Calculated properties

Q: What does r2SCAN give for Ce2PaO6 (Immm)?
A: The spectral reflectance R(λ) at 450 nm is 19 %, the spectral reflectance R(λ) at 550 nm is 17 %, the spectral reflectance R(λ) at 633 nm is 16 % and the spectral reflectance R(λ) at 650 nm is 16 %.